| formula | symmetry | method | result |
|---|---|---|---|
| Mg4FeO5 | P-1 | HSE06 | calculated lowest direct bandgap 3.81 eV |
| UYTl2S4 | P2/m | r²SCAN+rVV10 | calculated lowest direct bandgap 0.35 eV; calculated band gap including spin-orbit coupling 0.00 eV |
| C2H8Br2N2Zn | Ima2 | r²SCAN+rVV10 | calculated lowest direct bandgap 4.75 eV |
| C14H12O2Se | C2/c | HSE06 | calculated lowest direct bandgap 5.01 eV; calculated band gap including spin-orbit coupling 4.97 eV |